Q: What does DFT-HSE06 give for the Re-Se pair (ReMo–SeS) in 2H-MoS2 (remark: the donor level of Re_Mo is probably too deep)?
A: The association energy for E_F at the VBM (positive = bound) is 0.04 eV, the association energy for E_F at midgap (positive = bound) is 0.04 eV, the association energy for E_F at the CBM (positive = bound) is 0.06 eV and the association energy for neutral pair from neutral constituents (positive = bound) is 0.04 eV.